Computed values

Q: What does hybrid DFT (HSE06) give for monoclinic C₈H₂₀N₂NiO₆ (P2₁/c)?
A: The calculated minimum direct band gap is 5.78 eV.